Simulation summary

a-HfYZrON (18.8 at.% Hf, 12.4 at.% Y, 6.4 at.% Zr, 48.6 at.% O and 13.7 at.% N) was studied in r2SCAN+rVV10 (remark: a learned potential made the glass), where its average Hf Born effective charge Z* equals 4.75 e, its average N Born effective charge Z* equals -3.18 e, its average O Born effective charge Z* equals -2.60 e, its average Y Born effective charge Z* equals 3.92 e and its average Zr Born effective charge Z* equals 4.91 e.
amorphous hafnium zirconium titanium aluminum oxide (Zr/(Hf+Zr+Ti+Al) = 0.25, Ti/(Hf+Zr+Ti+Al) = 0.23, Al/(Hf+Zr+Ti+Al) = 0.22) was studied in r2SCAN+rVV10 (remark: a learned potential made the glass), where its average Al Born effective charge Z* equals 3.11 e, its average Hf Born effective charge Z* equals 5.04 e, its average O Born effective charge Z* equals -2.39 e, its average Ti Born effective charge Z* equals 4.61 e and its average Zr Born effective charge Z* equals 5.17 e.
a-SiZrON (31.9 at.% Si, 3.5 at.% Zr, 51.6 at.% O and 12.9 at.% N) was studied in r2SCAN+rVV10 (remark: a learned potential made the glass), where its average N Born effective charge Z* equals -2.09 e, its average O Born effective charge Z* equals -1.80 e, its average Si Born effective charge Z* equals 3.26 e and its average Zr Born effective charge Z* equals 4.31 e.
amorphous Nb62Ti20W11Si7 oxide was studied in r2SCAN+rVV10 (remark: a learned potential made the glass; the cells have voids), where its average Nb Born effective charge Z* equals 6.11 e, its average O Born effective charge Z* equals -2.35 e, its average Si Born effective charge Z* equals 4.16 e, its average Ti Born effective charge Z* equals 5.06 e and its average W Born effective charge Z* equals 5.79 e.
Within r2SCAN+rVV10, a-BSiAlON (25 at.% B, 7.4 at.% Si, 6.7 at.% Al, 57.8 at.% O and 3 at.% N) (remark: a learned potential made the glass) is found to have an average Al Born effective charge Z* of 2.74 e, an average B Born effective charge Z* of 2.19 e, an average N Born effective charge Z* of -1.84 e, an average O Born effective charge Z* of -1.58 e and an average Si Born effective charge Z* of 3.21 e.
Within r2SCAN+rVV10, amorphous zinc aluminum indium oxide (Al/(Zn+Al+In) = 0.15, In/(Zn+Al+In) = 0.05) (remark: a learned potential made the glass) is found to have an average Al Born effective charge Z* of 2.64 e, an average In Born effective charge Z* of 3.06 e, an average O Born effective charge Z* of -2.01 e and an average Zn Born effective charge Z* of 2.08 e.
Within r2SCAN+rVV10, amorphous tantalum titanium silicon tellurium oxide (Ti/(Ta+Ti+Si+Te) = 0.31, Te/(Ta+Ti+Si+Te) = 0.21, Si/(Ta+Ti+Si+Te) = 0.17) (remark: a learned potential made the glass) is found to have an average O Born effective charge Z* of -2.32 e, an average Si Born effective charge Z* of 3.95 e, an average Ta Born effective charge Z* of 6.14 e, an average Te Born effective charge Z* of 4.30 e and an average Ti Born effective charge Z* of 4.86 e.
Within r2SCAN+rVV10, amorphous Zr36Ti27Hf22Y15 oxide (remark: a learned potential made the glass) is found to have an average Hf Born effective charge Z* of 5.12 e, an average O Born effective charge Z* of -2.55 e, an average Ti Born effective charge Z* of 4.85 e, an average Y Born effective charge Z* of 3.96 e and an average Zr Born effective charge Z* of 5.18 e.
amorphous indium magnesium aluminum oxide (Mg/(In+Mg+Al) = 0.3, Al/(In+Mg+Al) = 0.13) was studied in r2SCAN+rVV10 (remark: a learned potential made the glass), where its average Al Born effective charge Z* equals 2.69 e, its average In Born effective charge Z* equals 3.14 e, its average Mg Born effective charge Z* equals 2.05 e and its average O Born effective charge Z* equals -2.03 e.
amorphous zinc germanium tellurium oxide (Zn/(Zn+Ge+Te) = 0.18, Ge/(Zn+Ge+Te) = 0.05) was studied in r2SCAN+rVV10 (remark: a learned potential made the glass), where its average Ge Born effective charge Z* equals 3.99 e, its average O Born effective charge Z* equals -2.12 e, its average Te Born effective charge Z* equals 4.20 e and its average Zn Born effective charge Z* equals 2.35 e.
Within r2SCAN+rVV10, a-Ge–Sb–Te–S (25 at.% Ge, 5 at.% Sb, 53 at.% Te and 17 at.% S) (remark: a learned potential made the glass) is found to have an average Ge Born effective charge Z* of 2.31 e, an average S Born effective charge Z* of -2.07 e, an average Sb Born effective charge Z* of 2.78 e and an average Te Born effective charge Z* of -0.68 e.
Within r2SCAN+rVV10, a-AlSiON (23.6 at.% Al, 18.5 at.% Si, 29 at.% O and 29 at.% N) (remark: a learned potential made the glass) is found to have an average Al Born effective charge Z* of 2.78 e, an average N Born effective charge Z* of -2.30 e, an average O Born effective charge Z* of -1.97 e and an average Si Born effective charge Z* of 3.13 e.